Simulation summary

Within HSE06+BSE, Br2I2Li2Zn [P1] (+2% axial strain in the [010] direction) is found to have a binding energy of the first direct exciton of 0.667 eV, a lowest optically allowed excitonic transition energy of 3.877 eV and a n_BSE(589 nm) of 2.051.

Within DFT (r2SCAN), ordered ZrIn0.8Ga0.2 [P4/mmm] is found to have an elastic stiffness C11 of 173 GPa, an elastic stiffness C12 of 63.5 GPa, an elastic stiffness C13 of 72.6 GPa, an elastic stiffness C33 of 158 GPa, an elastic stiffness C44 of 82.9 GPa and an elastic stiffness C66 of 32.6 GPa.